DFT results

[r2SCAN meta-GGA] PtAgB (space group R-3m): states at the Fermi level per eV per atom of its element (Pt 5d) = 0.058, states at the Fermi level per eV per atom of its element (Ag 4d) = 0.014, states at the Fermi level per eV per atom of its element (B 2p) = 0.044
[r2SCAN meta-GGA] TiVCP (space group P63mc): states at the Fermi level per eV per atom of its element (Ti 3d) = 0.27, states at the Fermi level per eV per atom of its element (V 3d) = 0.46, states at the Fermi level per eV per atom of its element (C 2p) = 0.032, states at the Fermi level per eV per atom of its element (P 3p) = 0.051
[r2SCAN meta-GGA] BaNi2As4 (space group Fddd): states at the Fermi level per eV per atom of its element (Ba 5d) = 0.18, states at the Fermi level per eV per atom of its element (Ni 3d) = 0.68, states at the Fermi level per eV per atom of its element (As 4s) = 0.033, states at the Fermi level per eV per atom of its element (As 4p) = 0.31
[r2SCAN meta-GGA] Ta2Ge (space group I4/mcm): states at the Fermi level per eV per atom of its element (Ta 5d) = 0.77, states at the Fermi level per eV per atom of its element (Ge 4s) = 0.007, states at the Fermi level per eV per atom of its element (Ge 4p) = 0.059
[r2SCAN meta-GGA] YScCu10 (space group Pmmm): states at the Fermi level per eV per atom of its element (Y 4d) = 0.82, states at the Fermi level per eV per atom of its element (Sc 3d) = 1.05, states at the Fermi level per eV per atom of its element (Cu 3d) = 0.14
[r2SCAN meta-GGA] Sc3Fe (space group Pnma): states at the Fermi level per eV per atom of its element (Sc 3d) = 0.44, states at the Fermi level per eV per atom of its element (Fe 3d) = 0.50
[r2SCAN meta-GGA] Ta5Ga2Ge (space group I4/mcm): states at the Fermi level per eV per atom of its element (Ta 5d) = 0.77, states at the Fermi level per eV per atom of its element (Ga 4s) = 0.023, states at the Fermi level per eV per atom of its element (Ga 4p) = 0.15, states at the Fermi level per eV per atom of its element (Ge 4s) = 0.007, states at the Fermi level per eV per atom of its element (Ge 4p) = 0.096
[r2SCAN meta-GGA] CaPtGa3 (space group Cmcm): states at the Fermi level per eV per atom of its element (Ca 3d) = 0.21, states at the Fermi level per eV per atom of its element (Pt 5d) = 0.19, states at the Fermi level per eV per atom of its element (Ga 4s) = 0.035, states at the Fermi level per eV per atom of its element (Ga 4p) = 0.21
[r2SCAN meta-GGA] Sr2AgSn8 (space group P4/mmm): states at the Fermi level per eV per atom of its element (Sr 4d) = 0.28, states at the Fermi level per eV per atom of its element (Ag 4d) = 0.11, states at the Fermi level per eV per atom of its element (Sn 5s) = 0.084, states at the Fermi level per eV per atom of its element (Sn 5p) = 0.44
[r2SCAN meta-GGA] Ba2Bi2O5 (space group P4/mmm): states at the Fermi level per eV per atom of its element (Ba 5d) = 0.034, states at the Fermi level per eV per atom of its element (Bi 6s) = 0.042, states at the Fermi level per eV per atom of its element (Bi 6p) = 0.061, states at the Fermi level per eV per atom of its element (O 2p) = 0.028
[r²SCAN+rVV10] Ba3Mg2Sb4 (space group C2/m): states at the Fermi level per eV per atom of its element (Ba 5d) = 0.094, states at the Fermi level per eV per atom of its element (Sb 5s) = 0.008, states at the Fermi level per eV per atom of its element (Sb 5p) = 0.12
[r2SCAN meta-GGA] NiPtZn2 (space group P4/mmm): states at the Fermi level per eV per atom of its element (Ni 3d) = 0.46, states at the Fermi level per eV per atom of its element (Pt 5d) = 0.19, states at the Fermi level per eV per atom of its element (Zn 3d) = 0.009
[r2SCAN meta-GGA] Ti3Nb2Mo3 (space group Immm): states at the Fermi level per eV per atom of its element (Ti 3d) = 1.18, states at the Fermi level per eV per atom of its element (Nb 4d) = 1.01, states at the Fermi level per eV per atom of its element (Mo 4d) = 1.03
[r2SCAN meta-GGA] PdPt4InGe (space group P4/mmm): states at the Fermi level per eV per atom of its element (Pd 4d) = 0.25, states at the Fermi level per eV per atom of its element (Pt 5d) = 0.32, states at the Fermi level per eV per atom of its element (In 5s) = 0.14, states at the Fermi level per eV per atom of its element (In 5p) = 0.13, states at the Fermi level per eV per atom of its element (Ge 4s) = 0.032, states at the Fermi level per eV per atom of its element (Ge 4p) = 0.27
[r2SCAN meta-GGA] TaSnSb (space group Fddd): states at the Fermi level per eV per atom of its element (Ta 5d) = 0.73, states at the Fermi level per eV per atom of its element (Sn 5s) = 0.021, states at the Fermi level per eV per atom of its element (Sn 5p) = 0.24, states at the Fermi level per eV per atom of its element (Sb 5s) = 0.025, states at the Fermi level per eV per atom of its element (Sb 5p) = 0.12
[r2SCAN meta-GGA] Nb2PtAl3 (space group P63/mmc): states at the Fermi level per eV per atom of its element (Nb 4d) = 0.41, states at the Fermi level per eV per atom of its element (Pt 5d) = 0.14, states at the Fermi level per eV per atom of its element (Al 3p) = 0.095